Task: estimate the DFT (PBE) result for HfSnGe2O8 (Cmmm).
Answer: unit cell volume 272.0 Å³, number of atoms in the cell 24 and volume per atom 11.33 Å³

Task: estimate the DFT (LDA) result for Rh2CuAl (P4/mmm).
Answer: unit cell volume (Z = 1) 50.25 Å³ and volume per atom 12.56 Å³

Task: estimate the DFT (PBE) result for BiSeCl (Pnma).
Answer: unit cell volume 384.2 Å³ and number of formula units Z 4

Task: estimate the PET-OMAD-S (machine-learned potential) result for TiTa (Cmmm).
Answer: unit cell volume (4 atoms) 67.94 Å³

Q: What does DFT (PBE) give for AgFe2VO6 (I212121)?
A: The unit cell volume (40 atoms) is 669.6 Å³.

Task: estimate the DFT (r2SCAN) result for LaRhPdSbAs (P4/nmm).
Answer: unit cell volume 207.1 Å³, number of formula units Z 2 and volume per atom 20.71 Å³

Q: What does DFT (PBE) give for MnFePd6 (P4/mmm)?
A: The unit cell volume (Z = 1) is 118.9 Å³ and the volume per atom is 14.86 Å³.

Task: estimate the DFT (r2SCAN) result for Cd2HfZrN4 (Cmmm).
Answer: unit cell volume 199.3 Å³ and number of formula units Z 2

Task: estimate the DFT (r2SCAN) result for SrLaMnN4 (P21/m).
Answer: unit cell volume (14 atoms) 219.2 Å³

Q: What does PET-OMat-S (machine-learned potential) give for LiNbO3-type magnesium metasilicate?
A: The unit cell volume (hexagonal axes) is 259.0 Å³ and the number of atoms in the cell is 30.

Q: What does SevenNet-0+D3(BJ) (machine-learned potential) give for YScGaN3 (P3m1)?
A: The unit cell volume (Z = 1) is 70.48 Å³.

Q: What does DFT (PBEsol) give for PbSnMgTe3 (Imm2)?
A: The unit cell volume is 363.5 Å³ and the number of formula units Z is 2.

Task: estimate the DFT (PBE) result for rock-salt titanium nitride.
Answer: unit cell volume (8 atoms) 76.88 Å³

Q: What does TM give for Zr3PtNi2Zn3 (P-62m)?
A: The unit cell volume (9 atoms) is 143.2 Å³ and the volume per atom is 15.91 Å³.

Q: What does WC give for WNi2 (I4/mmm)?
A: The unit cell volume (6 atoms) is 72.47 Å³.

Q: What does optB88-vdW give for Pd2PtSn (P4/mmm)?
A: The unit cell volume is 66.20 Å³ and the number of formula units Z is 1.

Q: What does SevenNet-0+D3(BJ) (machine-learned potential) give for LaScBi2O6 (R3)?
A: The unit cell volume (hexagonal axes, Z = 3) is 462.1 Å³ and the volume per atom is 15.40 Å³.

Task: estimate the r2SCAN+U result for MgMn6O12 (Cc).
Answer: unit cell volume 787.4 Å³, number of atoms in the cell 76 and volume per atom 10.36 Å³

Task: estimate the DFT (PBEsol) result for Hf3Cu4Si2 (P-62m).
Answer: unit cell volume 132.5 Å³, number of atoms in the cell 9 and volume per atom 14.72 Å³

Task: estimate the EAM (force field) result for NiPd3Au3Al (C2) (remark: doubtful: it relaxed to a cell whose proportions differ from the given one's by over 8%).
Answer: unit cell volume 246.6 Å³ and number of atoms in the cell 16

Q: What does PET-OMAD-S (machine-learned potential) give for cesium lead bromide (I4/mcm)?
A: The unit cell volume is 781.7 Å³ and the number of formula units Z is 4.

Task: estimate the hybrid DFT (HSE06) result for silicon telluride (C2).
Answer: unit cell volume 710.2 Å³ and number of formula units Z 4

Q: What does HISS give for Ba2Cd2Au4LiZn (C222)?
A: The unit cell volume is 502.4 Å³, the number of formula units Z is 2 and the volume per atom is 25.12 Å³.

Q: What does DFT (PBE) give for InScN2 (R3m)?
A: The unit cell volume (hexagonal axes) is 368.3 Å³, the number of formula units Z is 6 and the volume per atom is 15.35 Å³.

Task: estimate the MACE-MPA-0 (machine-learned potential) result for CsRb3Pb2Sb4 (Amm2).
Answer: unit cell volume 916.3 Å³ and number of atoms in the cell 20

Q: What does DFT (PBEsol) give for Li7P (Fm-3m)?
A: The unit cell volume is 513.7 Å³, the number of atoms in the cell is 32 and the volume per atom is 16.05 Å³.

Q: What does DFT (PBEsol) give for Ga3Al2As4Sb (R3m)?
A: The unit cell volume (hexagonal axes) is 718.2 Å³ and the number of atoms in the cell is 30.

Task: estimate the DFT (r2SCAN) result for TiNi2Si2 (I4/mmm).
Answer: unit cell volume 127.3 Å³ and number of formula units Z 2

Q: What does DFT (r2SCAN) give for K2RhO2F (P-3m1)?
A: The unit cell volume is 83.34 Å³ and the number of formula units Z is 1.

Q: What does TPSS give for Ta3VNb2N6 (P31m)?
A: The unit cell volume is 136.2 Å³ and the number of atoms in the cell is 12.

Q: What does DFT (r2SCAN) give for K2NiAs2 (Cmcm)?
A: The unit cell volume is 560.4 Å³ and the number of atoms in the cell is 20.

Q: What does DFT (r2SCAN) give for DyBi2O4I (P4/mmm)?
A: The unit cell volume (8 atoms) is 148.0 Å³ and the volume per atom is 18.50 Å³.